- Bi16 O25 (No. 121): DFT-r2SCAN effective mass of holes in the a–b plane 5.6 mₑ, hole effective mass along c 6.1 mₑ
- C7H5BrO2 (C2/c): r²SCAN+rVV10 mh* (∥ b) 2.1 mₑ, hole mass 11° off the a-axis 4.5 mₑ, hole effective mass mh* at 11° from the (001) normal 18 mₑ